{"formula": "GdSiBO5", "sg": "No. 144", "xc": "DFT (r2SCAN)", "gap to the next-higher conduction band in the same spin channel [eV]": 0.00, "energy of the opposite-spin conduction band minimum above the CBM [eV]": 1.60, "hole effective mass mh* [m0]": 2.8, "valence-band density-of-states effective mass [m0]": 7.6, "valence band effective density of states Nv at room temperature [cm^-3]": 5.2e+20, "E(VB) − E(VB−1) in the spin channel of the valence-band maximum [eV]": 0.39}